ScOs2 [Fd-3m], on the lattice of NpOs2 by PBEsol+SOC => DOS within ~0.2 eV of EF 0.966 states/eV per atom
CaAg₃B [P-6m2, No. 187], fixed CaPt₃B cell by WC+SOC => DOS within ~0.2 eV of EF 0.410 states/eV per atom